| crystal | symmetry | case | experimental value | method | result |
|---|---|---|---|---|---|
| Mg11CdO12 | P-3m1 | temperature: 300 | - | r2SCAN | c-axis κ_lat at 300 K from first-principles Boltzmann transport (r²SCAN) 10.23 W m⁻¹ K⁻¹ |
| orthorhombic Be₂B₂O₅ | Pna2₁, orthorhombic | temperature: 300 | - | r2SCAN | c-axis κ_lat at 300 K from first-principles Boltzmann transport (r²SCAN) 99.33 W m⁻¹ K⁻¹ |
| rhombohedral magnesium zirconium nitride MgZrN₂ | R3̄m, rhombohedral | temperature: 300 | - | r2SCAN | c-axis κ_lat at 300 K from first-principles Boltzmann transport (r²SCAN) 10.53 W m⁻¹ K⁻¹; relative increase in r²SCAN κ_lat at T = 300 K on removing phonon-isotope scattering 3.3 % |
| rhombohedral TlCu₃In₆GeSe₁₃ | R3, rhombohedral | temperature: 300 | - | r2SCAN+rVV10 | c-axis κ_lat at 300 K from first-principles Boltzmann transport (r²SCAN) 0.32 W m⁻¹ K⁻¹ |
| orthorhombic strontium tin oxide Sr₃Sn₂O₇ | Cmc2₁, orthorhombic | temperature: 300 | - | r2SCAN | c-axis κ_lat at 300 K from first-principles Boltzmann transport (r²SCAN) 2.88 W m⁻¹ K⁻¹ |
| cubic Mg₃Ga₂SiO₈ | P4₃32, cubic | temperature: 300 | - | r2SCAN | c-axis κ_lat at 300 K from first-principles Boltzmann transport (r²SCAN) 29.48 W m⁻¹ K⁻¹ |
| triclinic Ti₄O₅N₂ | P1̄, triclinic | temperature: 300 | - | r2SCAN | c-axis κ_lat at 300 K from first-principles Boltzmann transport (r²SCAN) 3.13 W m⁻¹ K⁻¹ |
| cubic aluminum nitride AlN | Fm3̄m, cubic | temperature: 300, grain: 2 | AlN (P63mc): thermal conductivity = 170 W/(m K) (manufacturer's data) | r2SCAN | c-axis κ_lat at 300 K from first-principles Boltzmann transport (r²SCAN) 75.31 W m⁻¹ K⁻¹ |